DFT results

According to r2SCAN shifted to the HSE06 gap, KAgN2O6 (space group P2_1/c) has a long-wavelength refractive index of 1.68, an optical dielectric constant of 2.83, a real part of the complex refractive index at 589 nm of 1.71, a Δn(λ → ∞) of 0.229, a birefringence Δn at 589 nm of 0.245 and a constringence of 29.